Calculated properties

| crystal | space group | theory | result |
|---|---|---|---|
| SnSb4As3 | P-3m1, #164 | DFT (r2SCAN) | Fermi velocity (RMS average) 5.88 10⁵ m/s |
| HfNi6Si4 | P-6m2, #187 | DFT (r2SCAN) | Fermi velocity (RMS average) 2.44 10⁵ m/s; a-axis plasma energy ħω_p 2.92 eV; plasma frequency along the b axis 2.92 eV; ω_p,c 3.57 eV |
| Li5Be12Al12 | I-43m, #217 | DFT (r2SCAN) | Fermi velocity (RMS average) 6.99 10⁵ m/s; a-axis plasma energy ħω_p 3.75 eV; plasma frequency along the b axis 3.75 eV; ω_p,c 3.75 eV |